Formula; Symmetry; Case; Method; Remark; Result
bixbyite In2O3; -; N substitutional on O neighboring interstitial H; r2SCAN; N_O–H_i(+4) may not be converged; metastable (5+/4+) CTL above the VBM -0.73 eV
anatase TiO2; -; Al substitutional on Ti neighboring a Mg substitutional on Ti; HSE06; the host may rearrange around Al_Ti–Mg_Ti(0); "metastable acceptor ionization energy (0/1−) 1.70 eV; metastable (0/1−) CTL below the CBM 1.95 eV"
HfO2; Pca21; vacancy of Hf next to a vacancy of O; r2SCAN; the host may rearrange around v_Hf–v_O(0); metastable acceptor ionization energy (0/1−) 0.57 eV
monoclinic ZrO2; P21/c; Sr on Zr's site next to interstitial F; HSE06; Sr_Zr–F_i can rearrange into a lower defect; "metastable (2−/3−) CTL above the VBM 1.79 eV; metastable (2−/3−) CTL below the CBM 3.41 eV"